Calculated properties

formula, space group, functional, result
SnGe7Si2, R3m, DFT-PBE, unit cell volume (hexagonal axes) 726.9 Å³; number of atoms in the cell 30
monoclinic Na6OS8Si3, P2_1/c, optB86b-vdW, conventional cell volume 1560 Å³; number of atoms in the cell 72
tetragonal Sc-Ga compound Sc2Ga, I4/mmm, AM05, volume of the conventional unit cell (6 atoms) 121.3 Å³; volume per atom 20.22 Å³
Ag6HgF8, R-3, DFT (r2SCAN), unit cell volume (hexagonal axes) 660.1 Å³; number of atoms in the cell 45